SiGeN₂O in P1, no. 1, under biaxial strain of +0.75% in the (001) plane by HSE06 hybrid DFT → longest distance from Si to its first shell of neighbours 1.748 Å, strain normal to the (001) plane -0.330 %